formula  symmetry  method  theoretical direct band gap [eV]
orthorhombic CuBiBaS3  Cmcm  hybrid DFT (HSE06)  2.27
LaAsO3  Pnma  DFT (PBE)  3.38